Simulation summary

## NiMgO₂ (space group R3̄m), temperature: 300
Boltzmann equation in r2SCAN+U results
remark: without scattering by spins
average lattice thermal conductivity at room temperature (r2SCAN+U): 25.8 W m⁻¹ K⁻¹
minimum over directions of the lattice thermal conductivity κl at room temperature from Boltzmann transport using r2SCAN with a Hubbard U correction: 22.67 W m⁻¹ K⁻¹
ratio of κph along the most conductive direction to that along the least conductive (300 K, Boltzmann equation, r²SCAN+U): 1.21